Compound  Space group  Theory  Result
MnCr2Co6Ge3  C2/m  PBEsol  cell volume V (Z = 2) 275.0 Å³; volume per atom 11.46 Å³
InGaSb2  R3m  HISS  volume of the conventional unit cell (hexagonal axes) 751.9 Å³; number of formula units Z 6
LiV3O8  P21/m  rVV10  volume of the unit cell 273.6 Å³; number of formula units Z 2
B1 CsBr  -  LAK  cell volume 385.8 Å³; number of atoms in the cell 8
KAgF6  R-3m  r2SCAN  unit cell volume (hexagonal axes) 356.6 Å³; number of formula units Z 3; volume per atom 14.86 Å³
BaPbTi2O6  P4/mmm  RPBE  volume of the conventional unit cell (Z = 1) 131.1 Å³
Y3Ge4  Cmcm  r2SCAN  unit cell volume (Z = 4) 619.5 Å³
Nb2PtAu  I4/mmm  PET-OMat-S (machine-learned potential)  cell volume 136.4 Å³; number of formula units Z 2
ordered Zr0.5Ti0.5O2  P2/c  PBEsol  unit cell volume (12 atoms) 153.3 Å³; volume per atom 12.78 Å³
ZnCuAg4  C2/m  PBEsol  volume of the unit cell 184.0 Å³; number of atoms in the cell 12; volume per atom 15.34 Å³
Sr2Pb2S2TeSe  Pm  PBEsol  unit cell volume 232.8 Å³; number of formula units Z 1
WMoCo  Imm2  r2SCAN  unit-cell volume (6 atoms) 84.42 Å³; volume per atom 14.07 Å³
Ca2IrPdI  P-6m2  r2SCAN  volume of the conventional unit cell 134.4 Å³; number of atoms in the cell 5
Ca2Co2GeN  Immm  r2SCAN  volume of the unit cell 206.9 Å³; number of atoms in the cell 12; volume per atom 17.24 Å³
Al17Mo4S32  P-42m  r2SCAN  unit-cell volume 1070 Å³; number of atoms in the cell 53
MgFeTi4O10  Amm2  r2SCAN  unit-cell volume (Z = 2) 364.8 Å³
PtH14C10O4  P-1  r2SCAN+rVV10  unit-cell volume 260.7 Å³; number of atoms in the cell 29
CsMg4SbBi2  P4/mmm  r2SCAN  conventional cell volume 265.1 Å³; number of atoms in the cell 8
NaLi3Se2  P-4m2  r2SCAN  cell volume 119.7 Å³; number of formula units Z 1
BaRhAu2  R-3m  r2SCAN+SOC  unit cell volume (hexagonal axes, 12 atoms) 301.3 Å³; volume per atom 25.11 Å³
Ga2SiSe  I-42d  PBEsol  conventional cell volume (16 atoms) 367.1 Å³; volume per atom 22.94 Å³
ZnBe3Te4  P-43m  r2SCANh  cell volume (Z = 1) 191.9 Å³
Er3Cr4Pd8  Fm-3m  PBE  unit cell volume (120 atoms) 2084 Å³; volume per atom 17.37 Å³
GeSbTe  R-3m  rev-vdW-DF2  unit cell volume (hexagonal axes, 18 atoms) 544.0 Å³; volume per atom 30.22 Å³
CsKO8Br2  R-3m  SevenNet-l3i5 (machine-learned potential)  volume of the unit cell (hexagonal axes, 36 atoms) 729.7 Å³; volume per atom 20.27 Å³
ZnPtAs2  R3m  PBEsol  conventional cell volume (hexagonal axes, 12 atoms) 258.8 Å³
CsKNiP2  Cmcm  r2SCAN  cell volume V (20 atoms) 529.2 Å³; volume per atom 26.46 Å³
La2Ir2RuNi  C2/m  r2SCAN  unit cell volume (Z = 2) 219.3 Å³; volume per atom 18.27 Å³
MgWC2  I-42d  HSE06  unit cell volume (Z = 4) 224.0 Å³
PdCu4Au2  P-4m2  PBEsol  cell volume (7 atoms) 101.2 Å³
1T-HfS2  -  PET-OMAD-S+D3(BJ) (machine-learned potential)  cell volume V 60.75 Å³; number of formula units Z 1
hexagonal DyH3O3  P63/m  PET-OMat-S (machine-learned potential)  unit cell volume (Z = 2) 122.9 Å³